DFT-r2SCAN gives GdSeO3Cl (space group Pnma) a rms displacement along one axis at 298 K (Gd) of 0.094 Å, a rms displacement along one axis at 298 K (Se) of 0.103 Å, a rms displacement along one axis at 298 K (Cl) of 0.161 Å and a rms displacement along one axis at 298 K (O) of 0.132 Å.

DFT-r2SCAN gives Ca2SF2 (space group P-3m1) a rms displacement along one axis at 298 K (Ca) of 0.084 Å, a rms displacement along one axis at 298 K (S) of 0.082 Å and a rms displacement along one axis at 298 K (F) of 0.101 Å.

r2SCAN+rVV10 predicts that MgCu2GeTe4 (space group I-42m) has a rms displacement along one axis at 298 K (Cu) of 0.137 Å, a rms displacement along one axis at 298 K (Mg) of 0.134 Å, a rms displacement along one axis at 298 K (Ge) of 0.107 Å and a rms displacement along one axis at 298 K (Te) of 0.113 Å.

DFT-r2SCAN predicts that Nb2Ru3Ge2 (space group R3m) has a rms displacement along one axis at 298 K (Nb) of 0.057 Å, a rms displacement along one axis at 298 K (Ru) of 0.055 Å and a rms displacement along one axis at 298 K (Ge) of 0.066 Å.